| compound | symmetry | theory | unit cell volume [Å³] | number of formula units Z |
|---|---|---|---|---|
| NpMnTlCl6 | P-31c | r2SCAN+U | 571.5 | 2 |